DFT-r2SCAN gives CeTiGe (#139) a largest site-resolved magnetic moment of 1.16 Bohr magnetons, a spontaneous magnetization of 0.51 T, an absolute DOS spin polarization at E_F of 66 % and an E(lowest non-FM order) − E(FM) of 44 meV per magnetic atom.